First-principles data

Ca-Ta-Nb-Ru compound Ca₂Ta₃NbRu₆ (I4mm) by SevenNet-l3i5 (machine-learned potential) => polycrystalline shear modulus in the Voigt-Reuss-Hill approximation 41.96 GPa, Hill-averaged Young's modulus 114.0 GPa, maximum zone-centre phonon frequency ω_max of the modelled cell 227.7 1/cm, mixing energy relative to CaNb₂Ru₃ and CaTa₂Ru₃ in the P4/mmm structure -3.201 meV/atom, Hill-averaged Poisson ratio 0.359, polycrystalline P-wave velocity 4.259 km/s
CaCuGa4 (Cmcm) by r²SCAN => interband imaginary permittivity ε″ at 0.5 eV 103, interband imaginary permittivity ε″ at 0.75 eV 77, interband imaginary permittivity ε″ at 1 eV 54, interband imaginary permittivity ε″ at 1.25 eV 45, interband imaginary permittivity ε″ at 1.5 eV 46, interband imaginary permittivity ε″ at 2 eV 30